First-principles data

Calculations on Ga2Al3PAs4 (Imm2) with PET-OMat-S (machine-learned potential) yield a volume of the unit cell (20 atoms) of 461.1 Å³ and a volume per atom of 23.05 Å³.